Computed values

- C12H20Ca2CuN6O22 (space group P-1): r2SCAN+rVV10 density 2.10 g/cm³
- Zr3CP (space group Cmcm): DFT-r2SCAN density 6.31 g/cm³, energy above competing phases -37 meV/atom, cohesive energy 6.79 eV/atom, states at Fermi level 0.38 per eV per atom
- LuSc2InN4 (space group I4/mmm, no. 139): DFT-r2SCAN density 7.341 g/cm³, mean distance to the nearest neighbour 2.297 Å, lattice constant a 4.624 Å, lattice constant c 9.220 Å, mean distance from the Lu site to its 6 nearest neighbours 2.302 Å
- Sr6Ca3Sn7Se16 (space group Pm-3n, no. 223): r2SCAN+rVV10 density 5.05 g/cm³, energy above competing phases 40 meV/atom, cohesive energy 4.18 eV/atom
- Ba4Sr3Mg (space group P4/mmm): DFT-r2SCAN density 3.03 g/cm³
- LaPt4Hg (space group F-43m, no. 216): DFT-r2SCAN density 16.37 g/cm³, energy above competing phases -77 meV/atom, cohesive energy 5.38 eV/atom, states at Fermi level 0.29 per eV per atom
- Zr3Nb2Sn2As (space group I4/m, no. 87): DFT-r2SCAN density 8.00 g/cm³, energy above competing phases 185 meV/atom, cohesive energy 5.46 eV/atom, states at Fermi level 0.72 per eV per atom
- Ta3C2 (space group P-3m1, no. 164): DFT-r2SCAN density 14.78 g/cm³, energy above competing phases 16 meV/atom, cohesive energy 8.51 eV/atom, states at Fermi level 0.38 per eV per atom
- Ba2SnGeO6 (space group P21/c, no. 14): DFT-r2SCAN density 5.80 g/cm³, cohesive energy 5.27 eV/atom
- Er2TeS2 (space group Immm, no. 71): HSE06+D3 density 6.28 g/cm³, energy above competing phases 59 meV/atom
- Sr3SiS (space group Imma, no. 74): DFT-PBEsol density 3.244 g/cm³, mean distance to the nearest neighbour 2.916 Å, lattice constant a 7.713 Å, lattice constant b 11.26 Å, lattice constant c 7.614 Å, mean distance from S to its 6 nearest neighbours 2.891 Å
- MoNi3Co2 (space group P-6m2, no. 187): DFT-PBEsol density 9.490 g/cm³, mean distance to the nearest neighbour 2.460 Å, lattice constant a 2.548 Å, lattice constant c 12.13 Å, mean distance from the Ni site to its 12 nearest neighbours 2.525 Å
- NbPd6Ag (space group P4/mmm, no. 123): DFT-r2SCAN density 11.33 g/cm³, energy above competing phases -6 meV/atom, cohesive energy 4.54 eV/atom, states at Fermi level 0.62 per eV per atom
- CuAl2AsSe2 (space group I-4m2, no. 119): DFT-r2SCAN density 4.40 g/cm³, energy above competing phases 13 meV/atom, cohesive energy 3.87 eV/atom
- Zr2N (space group I41/amd, no. 141), no spin: DFT-r2SCAN density 6.62 g/cm³, cohesive energy 6.76 eV/atom, states at Fermi level 0.412 per eV per atom
- Sr2Sc2Sn2O (space group I4/mmm, no. 139): DFT-HSE06 density 4.88 g/cm³, energy above competing phases -18 meV/atom